Simulation summary

We ran MACE-MPA-0 (machine-learned potential) on the Mn-Co-Zn compound MnCoZn₆ in No. 225 and found that its unit cell volume is 432.1 Å³ and its number of atoms in the cell is 32.

When Ba₃ZrTi₂O₉ (barium zirconium titanium oxide) in No. 35 is calculated with r2SCAN, the conventional cell volume is 409.5 Å³, the number of atoms in the cell is 30 and the volume per atom is 13.65 Å³.

We ran LDA on rock-salt TiN in Fm-3m and found that its unit cell volume is 72.86 Å³ and its number of formula units Z is 4.

When Cu₃BSe₄ in No. 121 is calculated with HSE06, the volume of the conventional unit cell is 299.8 Å³ and the number of atoms in the cell is 16.

When the Pd-Al compound PdAl₄ in No. 68 is calculated with PBE, the conventional cell volume is 354.4 Å³, the number of formula units Z is 4 and the volume per atom is 17.72 Å³.

We ran r2SCAN on RhAl₄Ge (rhodium aluminum germanide) in No. 141 and found that its unit cell volume is 418.9 Å³, its number of formula units Z is 4 and its volume per atom is 17.45 Å³.

When CsBa₂PBr₂ in No. 187 is calculated with SevenNet-l3i5 (machine-learned potential), the unit cell volume (Z = 1) is 249.0 Å³.

We ran r2SCAN on TiNbRu4Rh2Al4 in C2/m and found that its cell volume V is 334.0 Å³ and its number of formula units Z is 2.

When GeHf₅N₈ in No. 82 is calculated with revPBE, the conventional cell volume (Z = 2) is 377.0 Å³.

When Ag₂Ga₂Se₃S in No. 5 is calculated with r2SCAN, the volume of the conventional unit cell is 381.9 Å³ and the number of atoms in the cell is 16.

We ran PBE on HfO₂ (hafnium oxide) in No. 137 and found that its conventional cell volume is 67.97 Å³ and its number of formula units Z is 2.

When Ca₃HgCu₂O₆ (calcium mercury copper oxide) in No. 10 is calculated with LDA, the unit cell volume (12 atoms) is 145.3 Å³.

We ran LDA on Ag in Fm-3m and found that its volume of the conventional unit cell (4 atoms) is 64.12 Å³.

When Sc₄Zr₂In₂ON in No. 139 is calculated with PET-OMat-S (machine-learned potential), the unit-cell volume (20 atoms) is 359.9 Å³.

When GaAlAs₂ (gallium aluminum arsenide) in No. 8 is calculated with LDA, the volume of the unit cell (24 atoms) is 531.5 Å³.

When HgPo in No. 225 is calculated with r2SCAN+rVV10, the conventional cell volume (8 atoms) is 239.0 Å³.

When Rb₂Pm₂HfSe₆ (rubidium promethium hafnium selenide) in No. 12 is calculated with r2SCAN+rVV10, the cell volume is 710.4 Å³, the number of atoms in the cell is 22 and the volume per atom is 32.29 Å³.

When LuTaO₄ (lutetium tantalum oxide) in No. 119 is calculated with SCAN, the volume of the conventional unit cell is 169.8 Å³ and the number of atoms in the cell is 12.

We ran PET-MAD (a learned potential that was trained on r2SCAN), at its own relaxed structure and not DFT's on rhombohedral B₄C in No. 166 and found that its unit-cell volume (hexagonal axes, Z = 9) is 331.2 Å³.

When Ba₄Rh₂AgAuN₂ in No. 139 is calculated with r2SCAN, the unit cell volume is 501.9 Å³ and the number of formula units Z is 2.

We ran LDA on Mo and found that its volume of the conventional unit cell is 30.29 Å³, its number of atoms in the cell is 2 and its volume per atom is 15.14 Å³.

When La(OH)3·H2O in Pm is calculated with r2SCAN+rVV10, the unit cell volume is 181.2 Å³, the number of formula units Z is 2 and the volume per atom is 9.060 Å³.

When β-Sb2Te3 in C2/m is calculated with LDA, the unit cell volume (Z = 4) is 621.7 Å³.

When CuPaS₃ (copper protactinium sulfide) in No. 63 is calculated with r2SCAN, the cell volume V (Z = 4) is 402.0 Å³ and the volume per atom is 20.10 Å³.

We ran PET-OMat-S (machine-learned potential) on the Sc-Ru-Ag compound Sc₃RuAg₂ in No. 123 and found that its unit cell volume (Z = 1) is 114.2 Å³.

When tetragonal SrZrO₃ is calculated with SevenNet-l3i5+D3(BJ) (machine-learned potential), the cell volume is 282.5 Å³ and the number of atoms in the cell is 20.

We ran r2SCAN+U on LiMo₄O₈ (lithium molybdenum oxide) in No. 6 and found that its volume of the unit cell (Z = 1) is 158.5 Å³.

We ran OFR2 on Zr₃AlC (zirconium aluminum carbide) in No. 221 and found that its unit-cell volume (Z = 1) is 91.00 Å³.

We ran r2SCAN on the Mg-Sc-Ni compound Mg₂ScNi₃ in No. 123 and found that its unit cell volume is 86.36 Å³ and its number of formula units Z is 1.

When ScPtAs (scandium platinum arsenide) in No. 216 is calculated with PBEsol, the cell volume V is 226.2 Å³ and the number of atoms in the cell is 12.

When NbAs in I41md is calculated with r2SCAN, the volume of the unit cell (8 atoms) is 140.6 Å³.

When alpha-Si₃N₄ is calculated with MACE-MPA-0 (machine-learned potential), the volume of the unit cell is 298.0 Å³ and the number of atoms in the cell is 28.